We ran r2SCAN+U, with Eu²⁺ and U = 5 eV on PbEuCl<sub>4</sub> (P4/mmm) and found that its r2SCAN+U energy of the lowest unoccupied 4f state is 11.7 eV and its highest filled 4f level in r2SCAN+U is 1.3 eV.

When antiperovskite Eu<sub>3</sub>PbO is calculated with r2SCAN+U, with Eu²⁺ and U = 5 eV, the r2SCAN+U energy of the lowest unoccupied 4f state is 8.5 eV and the highest filled 4f level in r2SCAN+U is -1.8 eV.

We ran r2SCAN+U, with Eu²⁺ and U = 5 eV on EuB<sub>4</sub>O<sub>6</sub>F<sub>2</sub> (P-3) and found that its r2SCAN+U energy of the lowest unoccupied 4f state is 13.6 eV and its highest filled 4f level in r2SCAN+U is 2.9 eV.

We ran r2SCAN+U, with Eu²⁺ and U = 5 eV on LaEuOF<sub>3</sub> (P4/nmm) and found that its r2SCAN+U energy of the lowest unoccupied 4f state is 12.9 eV and its highest filled 4f level in r2SCAN+U is 2.1 eV.

When NaEuPO<sub>4</sub> (I-4) is calculated with r2SCAN+U, with Eu²⁺ and U = 5 eV, the r2SCAN+U energy of the lowest unoccupied 4f state is 12.4 eV and the highest filled 4f level in r2SCAN+U is 1.7 eV.